DFT results

r²SCAN predicts that tetragonal Fe3B (I-4) has an E_hull of 38 meV per atom, a cohesive energy per atom of 5.19 eV/atom, a density of states at the Fermi level of 0.50 per eV per atom, a bare Sommerfeld coefficient of 4.72 mJ/(mol K²) and a mass per unit volume of 7.50 g/cm³. In the lab, it shows a density of 7.3 g/cm³ (tetragonal).
r²SCAN gives tetragonal VCo2Al3 (P4/mmm) a cohesive energy per atom of 4.59 eV/atom, a density of states at the Fermi level of 0.32 per eV per atom, a bare Sommerfeld coefficient of 4.50 mJ/(mol K²) and a mass per unit volume of 5.51 g/cm³.